Computed values

Formula & Space group & System & Functional & Remark & Result \\
\hline
Hf2TiS5Se & Cm & sheet, 3 layers & r2SCAN+rVV10 & - & E_vac − E_VBM 6.3 eV \\
CaFe4O6 & Cmcm & - & r2SCAN+U & - & shortest Fe–O bond length 1.93 Å; shortest Ca–O bond length 2.30 Å \\
monoclinic KO3PdSm & C2/m & - & DFT (r2SCAN) & - & bulk modulus 85 GPa \\
amorphous Si46N34C20 at 2.736 g/cm³ & - & - & r2SCAN+rVV10 & a learned potential made the glass; the glass is under strong stress; this method failed its lab check; its conductivities tend to be low & Allen–Feldman thermal conductivity κAF at T = 100 K 0.512 W m-1 K-1; Allen–Feldman thermal conductivity κAF at T = 150 K 0.821 W m-1 K-1; Allen–Feldman thermal conductivity κAF at T = 200 K 1.05 W m-1 K-1; Allen–Feldman thermal conductivity κAF at T = 250 K 1.22 W m-1 K-1; Allen–Feldman thermal conductivity κAF at T = 400 K 1.51 W m-1 K-1; Allen–Feldman thermal conductivity κAF at T = 500 K 1.60 W m-1 K-1 \\